First-principles data

According to r²SCAN, MoI2 (Cmce, No. 64) has a volume of the conventional unit cell (72 atoms) of 2730 Å³ and a volume per atom of 37.92 Å³.

At the SevenNet-0 (machine-learned potential) level, Y4As3F3 (P2/m, No. 10) shows a unit cell volume of 235.7 Å³, a number of atoms in the cell of 10 and a volume per atom of 23.57 Å³.

According to MACE-MPA-0 (machine-learned potential), TaZrN2 (P3m1, No. 156) (remark: doubtful: it relaxed to a cell whose proportions differ from the given one's by over 8%) has a unit-cell volume of 54.82 Å³ and a number of atoms in the cell of 4.

At the PET-OMat-S (machine-learned potential) level, BaSrTi2O6 (Fm-3m) shows a unit cell volume of 508.2 Å³ and a number of atoms in the cell of 40.

According to r²SCAN, Zr5MnSb2 (I4/mcm, No. 140) (remark: doubtful) has a unit-cell volume (32 atoms) of 687.4 Å³ and a volume per atom of 21.48 Å³.

According to GGA-PBE, BaSr2CdFe2O6 (Cm, No. 8) has a conventional cell volume of 363.7 Å³ and a number of atoms in the cell of 24.

According to GGA-PBEsol, Nb9AuIn (R3m, No. 160) has a conventional cell volume (hexagonal axes, 33 atoms) of 585.4 Å³.

According to EAM (force field), Ti2CoPd (Cmmm, No. 65) has a unit-cell volume of 123.1 Å³ and a number of formula units Z of 2.